crystal & symmetry & method & remark & intrinsic Seebeck coefficient at 600 K with DOS scattering [μV/K] & intrinsic Seebeck coefficient at 900 K with DOS scattering [μV/K] \\
\hline
Ga2Te5 & Cc & r2SCAN + SOC & The undoped crystal's own electrons and holes change the coefficient by 10 μV/K or more up to 10¹⁹ per cm³ at 900 K, and the second set's often at heavier doping and lower temperature too. Those values hang on the gap, and on giving electrons and holes the same relaxation time. r2SCAN usually makes a gap too narrow. HSE06 gives these bands a gap of 1.11 eV & -229 & -244 \\